Calculations on mixed-valence perovskite CsAuCl$_3$ with HSEsol yield a conventional cell volume of 599.2 Å³, a number of atoms in the cell of 20 and a volume per atom of 29.96 Å³.